First-principles data

formula	symmetry	case	functional	remark	result
Fe5Ge (010) surface	C2/m	-	r²SCAN	-	work function Φ 4.67 eV
Au4In2Sn	R-3m	-	r²SCAN	-	450 nm reflectance 79 %; 550 nm reflectance 83 %; 633 nm reflectance 85 %; 650 nm reflectance 85 %
Zr2AgZn	P4mm	-	r²SCAN	-	bare intraband plasma frequency ħω_p 3.84 eV; energy of the lowest-lying plasmon 13.87 eV; plasmonic figure of merit −ε′/ε″ at 633 nm 0.04; fraction of incident sunlight absorbed by an opaque specimen 39 %; luminous transmittance of a 10 nm thick film 18 %; hyperbolic spectral bandwidth Δ(ħω) 0.00 eV
HfBi	P4/nmm	-	r2SCAN+D4	-	average volume per atom 26.7 A^3/atom
CaHfN2	I4_1/amd	-	r²SCAN	-	calculated bandgap energy 0.53 eV
amorphous Zn50In31W19 oxide	-	-	r2SCAN+rVV10	a learned potential made the glass; this method failed its lab check; its conductivities tend to be low	thermal conductivity (Allen-Feldman, 300 K) 0.660 W/m·K; thermal diffusivity D at room temperature 0.269 mm²/s
Sr2IrO3 (100) surface	Immm	3.6-Å-thick slab	r²SCAN	-	surface formation energy 1.03 J/m²
Fr4TlBr5	I4	-	r2SCAN shifted to the HSE06 gap + SOC	-	energy at which direct absorption first reaches 1 per micrometre 4.39 eV; calculated offset of the absorption onset above the band gap 0.01 eV; energy at which direct absorption first reaches 10 per micrometre 4.39 eV; α_direct at λ = 589 nm 0.00 per μm; ideal solar cell efficiency for a 0.5 μm thick absorber with direct absorption only 0.0 %
Tl2Hg4AlBr4Cl5	P1	-	HSEsol, of the electrons alone, at long wavelengths	-	linear birefringence 0.308; refractive index 1.929
La5ScSe6	C2/m	-	r2SCAN+rVV10	-	450 nm reflectance 14 %; 550 nm reflectance 22 %; 633 nm reflectance 40 %; 650 nm reflectance 47 %
BaCaF4	P4/mmm	-	HSE	-	ion-clamped dielectric constant 2.19; refractive index 1.48; linear birefringence 0.009; normal-incidence reflectivity from ε∞ 0.037; αel 6.69 Å³ per formula unit
ScPdAu6	C2/m	-	r²SCAN	-	CIELAB lightness L* 76; a* value 2; b* -3; C* value in CIELAB color space 3
Y-211 (BaY2CuO5)	-	-	r²SCAN	-	magnetization M 0.00 μ_B/atom
Ti(PO4)F	C2/c	hole-type charge carriers	HSE06 + SOC	-	largest ratio of power factor to scattering time at room temperature 16 ×10¹⁰ W/(m K² s); largest ratio of power factor to scattering time at 600 K 23 ×10¹⁰ W/(m K² s); largest ratio of power factor to scattering time at 900 K 27 ×10¹⁰ W/(m K² s)
Ccce AuSn4(010) on Fm-3m Mg2Ge(110)	-	-	r2SCAN+rVV10	-	shortest nearest-neighbour distance across the interface 2.60 Å; interface dipole potential step ΔV 0.445 eV
Li2EuHfF8	I-4	-	r²SCAN	-	energy above hull (E_hull) 2 meV per atom; cohesive energy per atom 5.37 eV/atom; mass density 5.66 g/cm3; DFT+SOC formation energy -3.806 eV/atom
Tm2Fe17C3	R-3m	-	r²SCAN	-	average volume per atom 12.3 A^3/atom
NbSn2SSe5	P3m1	at 1.5 GPa	OFR2	-	calculated bandgap energy 0.00 eV
C10H18O6	P2_1/c	-	r2SCAN+rVV10	-	valence-band separation Ev1 − Ev2 0.00 eV
Sr2Rh3Ge	R-3m	-	r²SCAN	-	CIELAB lightness L* 81; a* value -2; b* 6; C* value in CIELAB color space 6
TiVCl6	P-31m	-	r2SCAN+U+rVV10	-	dNN(Ti–Cl) 2.37 Å; dNN(V–Cl) 2.44 Å
CsLi2Cl3	Pbcn	hole-type charge carriers	HSE06 + SOC	-	largest ratio of power factor to scattering time at room temperature 10 ×10¹⁰ W/(m K² s); largest ratio of power factor to scattering time at 600 K 17 ×10¹⁰ W/(m K² s); largest ratio of power factor to scattering time at 900 K 20 ×10¹⁰ W/(m K² s)
CuRu3O12	R3c	-	r2SCAN+U	the magnetic order is undecided	magnetization M 0.06 μ_B/atom
La2FeB10	Pbam	-	r²SCAN	-	principal component of the electric field gradient at the lanthanum site 5.46 ×10²¹ V/m²; ηQ(La) 0.49; modulus of the lanthanum nuclear quadrupole coupling e²Qq/h 27.2 MHz; highest-frequency La NQR line 5.68 MHz; principal component of the electric field gradient at the iron site -6.99 ×10²¹ V/m²; ηQ(Fe) 0.28
Pr3ReO7	Cmcm	-	r²SCAN	-	elastic tensor component C44 53.1 GPa; elastic tensor component C55 79.7 GPa; elastic tensor component C66 68.6 GPa
α-CaF2 (111)/hexagonal PbI2 (0001) [4H polytype]	-	-	r2SCAN+rVV10 with HSE06 band edges	-	Ev(CaF2) - Ev(PbI2) -3.06 eV; Ec(CaF2) - Ec(PbI2) 4.23 eV
Ti2Ta2Co4Al5Ni3	Cm	-	MACE-MPA-0 (machine-learned potential)	-	Debye temperature ΘD from the average sound velocity 318.4 K
C16H12BrClO2S	P-1	-	r2SCAN+rVV10 shifted to the HSE06 gap	-	n∞ 1.82; ion-clamped dielectric constant 3.31; refractive index at 589 nm 1.87; birefringence in the long-wavelength limit 0.172; double refraction for 589 nm light 0.194; νd 21
V2RuPt2	C2/m	-	r2SCAN + SOC	-	MCA constant 0.65 MJ/m³; E_MAE 0.14 meV per magnetic atom
SrMgF4	Cmcm	-	r²SCAN	-	enthalpy of formation -3.98 eV/atom
Li2CoP4O12	C2/c	-	r2SCAN+U	-	average volume per atom 12.7 A^3/atom
LaMg2Ni	Cmcm	-	r²SCAN	metallic, and in good metals electrons carry most of the heat	electronic thermal conductivity LσT at room temperature (Wiedemann–Franz) 13 W/m·K; K/μ 3.03; longitudinal wave speed cL 4.10 km s⁻¹; transverse wave speed cT 1.96 km s⁻¹; Debye sound velocity vD 2.21 km s⁻¹; ΘD 233 K; minimum lattice contribution to the thermal conductivity 0.56 W/m·K